Simulation summary

At the optB88-vdW level, a S_I center in copper(I) tetraiodomercurate(II) (P-42m, #111) (1 in 16) (remark: doubtful: it includes the strain energy of another functional's geometry) shows a substitution energy E_sub of 0.58 eV.

According to r2SCAN+rVV10, a Te_Se center (site 1 of 4) in ordered Sn0.75Ge0.25Se (Pm, #6) (1 in 16) has a substitution energy E_sub of 0.39 eV.

At the SevenNet-0 (machine-learned potential) level, a Sn_Al center in Rh3CuAl2 intermetallic (P4/mmm, #123) (1 in 8) shows a substitution energy E_sub of 1.33 eV.

At the PBEsol level, a Si_As center (site 1 of 4) in In5AlN2As4 (P3m1, #156) (1 in 12) shows a substitution energy E_sub of 1.16 eV.

At the PBEsol level, a Pd_Ni center (site 1 of 3) in TaNi7 intermetallic (P-6m2, #187) (1 in 21) shows a substitution energy E_sub of -0.08 eV.

At the PET-OMAD-S (machine-learned potential) level, a Sb_Ta center in Ba3LaTa2O9 (barium lanthanum tantalum oxide) (P-3m1, #164) (1 in 6) shows a substitution energy E_sub of 2.29 eV.

At the r2SCAN+rVV10 level, a Pb_Sn center in Au5Sn intermetallic (R32, #155) (1 in 4) shows a substitution energy E_sub of 0.33 eV.

According to r2SCAN+SOC, Ca substituting for Sn in RuSn2 (I4/mcm) (1 in 16) (remark: doubtful: it includes the strain energy of another functional's geometry) has a substitution energy E_sub of -0.74 eV.